## Cu2CdI4 (#121)
LDA results
volume: 30.1 Å³/atom

## PtHfS4 (#12)
rVV10 results
volume: 21.1 Å³/atom